Calculated properties

According to r2SCAN, Ag4 Al1 Ga5 (P2/m, No. 10) has an interband part of Im ε(ω) at a photon energy of 0.5 eV of 126, an interband part of Im ε(ω) at a photon energy of 0.75 eV of 65, an interband part of Im ε(ω) at a photon energy of 1 eV of 44, an interband part of Im ε(ω) at a photon energy of 1.25 eV of 42, an interband part of Im ε(ω) at a photon energy of 1.5 eV of 27 and an interband part of Im ε(ω) at a photon energy of 2 eV of 21.

According to r2SCAN+rVV10, Ag1 Ca1 N1 Sr2 (P4/mmm, No. 123) has an absorption cross section per particle volume (C_abs/V) for a small sphere immersed in water, 400 to 700 nm of 18 μm²/μm³ and an absorption cross section per particle volume (C_abs/V) for a small sphere immersed in water, 700 to 1350 nm of 24 μm²/μm³.

At the DD-RSH-CAM level, nitrogen replacing tellurium (N_Te) in Cd1 Cs1 Ho1 Te3 (Cmcm, No. 63) (site 8f at 0 0.38 0.54) (remark: 4f levels left out) shows a (-/+) level relative to the valence band maximum of 0.63 eV and a (-/+) level's depth below the conduction band minimum of 1.91 eV.

At the r2SCAN level, Ba1 In1 Ni2 Sn1 (P4/nmm, No. 129) shows a ρ × λ (worst axis) of 25.7 ×10⁻¹⁶ Ω m².

According to r2SCAN, barium tetraphosphate (P1̄, No. 2) has an energy separation ΔE to the next valence band of 0.00 eV.

At the r2SCAN+rVV10 level, rhombohedral Al₂O₃(0001) with a PrH₂(111) overlayer (remark: this method failed a lab check: work of separation) shows a separation work of 1.39 J m-2.

According to r2SCAN, N1 Pt1 Ti3 (R3̄c, No. 167) has an average QTAIM atomic volume of Ti of 9.6 Å3, an average QTAIM atomic volume of Pt of 28.3 Å3 and an average QTAIM atomic volume of N of 11.1 Å3.

According to PBEsol, Au1 La1 O2 (R3̄m, No. 166) (remark: without LO-TO splitting) has a highest optical phonon frequency at Γ of 639 cm⁻¹.